First-principles data

Calculations on monoclinic B8O3S6 (C2) (NSP calculation) with r2SCAN+rVV10 yield a crystal density of 2.27 g/cm^3 and an energy of cohesion of 5.63 eV atom⁻¹. Calculations on Y3Pd7Ag2 (R-3m) with r2SCAN yield an atomic volume of 19 Å³ per atom. With r2SCAN, we obtain for the (11-23) surface of trigonal Ti6ON (P-31c) a WF of 3.5 eV. With r2SCAN shifted to the HSE06 gap, we obtain for Rb4LiCu3F12 (I4/mmm) a n(0) of 2.15, an electronic contribution to the dielectric constant of 4.63, a zero-frequency electronic birefringence Δn(0) of 0.637, a Δn at 589 nm of 0.387, an E_onset (direct absorption, α = 1/μm) of 1.65 eV and a calculated onset–gap separation (E_onset − E_gap) of 0.00 eV. Calculations on Sc2Mg2Rh (I4/mmm) with r2SCAN yield an imaginary part of the dielectric constant due to interband transitions at 3 eV of 12 and an imaginary part of the dielectric constant due to interband transitions at 5 eV of 7.5. Calculations on triclinic Na2CuSe2O8 (P-1) with HSE06 yield a calculated minimum direct band gap of 4.68 eV. Calculations on Sr3Ga2ZrO8 (P-3m1) with r2SCAN shifted to the HSE06 gap yield a n(0) of 1.86, an electronic contribution to the dielectric constant of 3.46, a refractive index at a wavelength of 589 nm of 1.89, a zero-frequency electronic birefringence Δn(0) of 0.069, a Δn at 589 nm of 0.072 and a constringence of 40. With r2SCAN+rVV10, we obtain for monoclinic GaPSe2S2 (C2) a selenium electric field gradient (V_zz) of 41.3 ×10²¹ V/m², a Se-site field-gradient asymmetry parameter of 0.97, a sulfur electric field gradient (V_zz) of 17.6 ×10²¹ V/m², a S-site field-gradient asymmetry parameter of 0.82, an abs(C_Q) for S of 29.6 MHz and a highest zero-field quadrupole resonance frequency of the S nuclei of 16.4 MHz. Calculations on orthorhombic CuPd2Ca2 (Fdd2) with r2SCAN yield an abs(C_Q) for Pd of 203 MHz, a highest zero-field quadrupole resonance frequency of the Pd nuclei of 59.9 MHz, a copper electric field gradient (V_zz) of -4.45 ×10²¹ V/m², a Cu-site field-gradient asymmetry parameter of 0.09, an abs(C_Q) for Cu of 23.7 MHz and a highest zero-field quadrupole resonance frequency of the Cu nuclei of 11.9 MHz. With r2SCAN, we obtain for cubic InCuPtPd (F-43m) a R at λ = 450 nm of 46 %, a R at λ = 550 nm of 56 %, a R at λ = 633 nm of 62 % and a R at λ = 650 nm of 63 %. With r2SCAN, we obtain for trigonal V10Si6B (P-31m) a compression modulus of 213 GPa. With r2SCAN, we obtain for orthorhombic CuYO3 (Pnma) an electron m* (∥ b) of 0.87 mₑ, a m_e*[001] of 2.0 mₑ and an electron effective mass along [100] of 2.8 mₑ.